Calculated properties

CaCrO₄(101) (I4₁/amd)/InGaZnO₄(112̄0) (R3m) / r2SCAN+rVV10 / work of separation: 0.90 J/m² / shortest distance across: 2.07 Å / interface dipole: -1.49 eV
Ba₃As₁₄(010) (P2₁/c)/B(112̄0) (R3̄m), lattice match 2 / r2SCAN+rVV10 / work of separation: 1.98 J/m² / shortest distance across: 1.99 Å / interface dipole: 0.445 eV
Hf₃Te₂(001) (I4/mmm)/Rh₂O₃(100) (Pbcn) / r2SCAN+rVV10 (remark: this method failed a lab check: work of separation) / work of separation: 1.25 J/m²
CaS(100) (Fm3̄m)/C(100) (Fd3̄m), lattice match 2 / r2SCAN+rVV10 / work of separation: 0.868 J/m² / shortest distance across: 1.84 Å
Cu₃Al(100) (Pmmn)/BP(110) (F4̄3m) / r2SCAN+rVV10 (remark: this method failed a lab check: work of separation) / work of separation: 2.25 J/m²
RbTbSe₂(101̄4) (R3̄m)/BaTiO₃(210) (P4mm) / r2SCAN+rVV10 / work of separation: 1.33 J/m² / shortest distance across: 2.32 Å / interface dipole: 0.190 eV
Pbcn W2C(010) on Cmce KO(111) / r2SCAN+rVV10 (remark: this method failed a lab check: work of separation) / work of separation: 0.64 J/m²
Immm Li2PdO2(001) on I4122 CdAs2(110) / r2SCAN+rVV10 / work of separation: 0.803 J/m² / shortest distance across: 2.26 Å / interface dipole: -0.671 eV
Sb(0001) on Si-ended CoSi(111) (FeSi structure) / r2SCAN+rVV10 / work of separation: 1.49 J/m² / contact angle: 0 degrees / spacing: 1.49 Å
Nb₃Si₂(100) (P4/mbm)/BaMg₂P₂(101̄1) (P3̄m1) / r2SCAN+rVV10 (remark: this method failed a lab check: work of separation) / work of separation: 1.63 J/m²
CsPbBr₃(100) (Pm3̄m)/InN(112̄0) (P6₃mc) / r2SCAN+rVV10 / work of separation: 0.995 J/m² / shortest distance across: 2.33 Å / interface dipole: -0.148 eV
K₂PtCl₄(201) (P4/mmm)/InGaN₂(110) (Pmc2₁) [wurtzite (10-10)] / r2SCAN+rVV10 / work of separation: 0.52 J/m² / shortest distance across: 2.59 Å / interface dipole: -1.21 eV
Ni₃P(100) (I4̄)/PtSe₂(0001) (P3̄m1) / r2SCAN+rVV10 / work of separation: 1.30 J/m² / shortest distance across: 2.20 Å / contact potential: -0.18 eV
Ag₃PS₄(100) (Pmn2₁)/SnSe(010) (Cmcm) / r2SCAN+rVV10 / work of separation: 0.43 J/m² / shortest distance across: 2.67 Å / interface dipole: 0.65 eV
SrAg₅(112̄1) (P6/mmm)/Nb(110) (Im3̄m) / r2SCAN+rVV10 / work of separation: 2.52 J/m² / shortest distance across: 2.72 Å / contact potential: -0.97 eV
YSi₂(103) (I4₁/amd)/SiSe₂(100) (Ibam) / r2SCAN+rVV10 (remark: this method failed a lab check: work of separation) / work of separation: 0.285 J/m²
Bi₂O₂Se(103) (I4/mmm)/BaTiO₃(112̄0) (R3m) / r2SCAN+rVV10 / work of separation: 1.17 J/m² / shortest distance across: 1.85 Å / interface dipole: 0.182 eV
Fm-3m BaO(100) on I4/mmm Sm2O2Te(101), fit 2 / r2SCAN+rVV10 / work of separation: 1.17 J/m² / shortest distance across: 2.28 Å / interface dipole: -0.656 eV
Ir(111) (Fm3̄m)/Ti₃B₄(001) (Immm) / r2SCAN+rVV10 / work of separation: 4.86 J/m² / shortest distance across: 2.43 Å / contact potential: 1.82 eV
Zn₃P₂(001) (P4₂/nmc)/Pb₂ZrTiO₆(110) (I4mm) [perovskite (100)] / r2SCAN+rVV10 / work of separation: 0.719 J/m² / shortest distance across: 2.02 Å / interface dipole: 0.0742 eV
Pd(001) on TiN(110) (rock salt structure) / r2SCAN+rVV10 / work of separation: 3.47 J/m² / work of adhesion (at most twice the metal's surface energy): 3.47 J/m² / contact angle: 49 degrees / spacing: 2.01 Å
TiTe₂(0001) (P3̄m1)/Ni₃Se₂(011̄2) (R32) / r2SCAN+rVV10 / work of separation: 0.24 J/m² / shortest distance across: 3.29 Å / contact potential: 0.12 eV
two-layer V₂CS₂ / r2SCAN+rVV10 (remark: this method failed a lab check: work of separation) / work of separation: 0.404 J/m²
Ni₃N(112̄1) (P6₃22)/Cu(110) (Fm3̄m), lattice match 3 / r2SCAN+rVV10 / work of separation: 3.38 J/m² / shortest distance across: 1.97 Å / contact potential: 0.581 eV
LaOBr(001) (P4/nmm)/Se(101̄0) (P3₁21) / r2SCAN+rVV10 / work of separation: 0.225 J/m² / shortest distance across: 3.44 Å / interface dipole: 0.110 eV
Ag₃PO₄(110) (P4̄3n)/ZrO₂(110) (Fm3̄m) / r2SCAN+rVV10 / work of separation: 1.65 J/m² / shortest distance across: 2.14 Å / interface dipole: 1.08 eV
V₃Ge(100) (Pm3̄n)/Mo₃Ga(100) (Pm3̄n) / r2SCAN+rVV10 / work of separation: 6.05 J/m² / shortest distance across: 2.36 Å / contact potential: 0.21 eV
BaCu₂S₂(001) (Pnma)/Al₂O₃(0001) (R3̄c) / r2SCAN+rVV10 / work of separation: 1.34 J/m² / shortest distance across: 2.29 Å / interface dipole: -0.510 eV
SnSe₂(0001) (P3̄m1)/TlF₃(101) (Pnma) / r2SCAN+rVV10 / work of separation: 0.37 J/m² / shortest distance across: 2.80 Å / interface dipole: -1.44 eV
CuAu(101) in contact with NaCl(001) / r2SCAN+rVV10 (remark: this method failed a lab check: a work of adhesion's change between two substrates) / work of separation: 0.40 J/m² / work of adhesion (at most twice the metal's surface energy): 0.40 J/m² / contact angle: 136 degrees
P21/m Zn3Mo2O9(001) on R-3m NaTmS2(0001) / r2SCAN+rVV10 / work of separation: 0.66 J/m² / shortest distance across: 2.28 Å / interface dipole: 2.22 eV
Au(111) in contact with YF₃(001) / r2SCAN+rVV10 (remark: this method failed a lab check: a work of adhesion's change between two substrates) / work of separation: 0.520 J/m² / work of adhesion (at most twice the metal's surface energy): 0.520 J/m² / contact angle: 125 degrees